{"formula": "CoSi2 on Si(001), with segregated Ga", "xc": "r2SCAN", "interface energy [J/m²]": 1.23}
{"formula": "Ta5B6/BP (001) Schottky contact", "xc": "r2SCAN", "interface energy [J/m²]": 1.37}
{"formula": "GdB2/CdTe (110) Schottky contact", "xc": "r2SCAN", "interface energy [J/m²]": 0.21}
{"formula": "Al/ZnSe (110) Schottky contact", "xc": "r2SCAN", "interface energy [J/m²]": 0.36}
{"formula": "Ca5Ge3/Si (111) Schottky contact", "xc": "r2SCAN", "interface energy [J/m²]": 0.388}
{"formula": "ScPt/4H-SiC (000-1) Schottky contact", "xc": "r2SCAN", "interface energy [J/m²]": 1.52}
{"formula": "Mo2B/Ge (001) Schottky contact", "xc": "r2SCAN", "interface energy [J/m²]": 1.54}
{"formula": "Ag3Sb on 3C-SiC(001)", "xc": "r2SCAN", "interface energy [J/m²]": 1.65}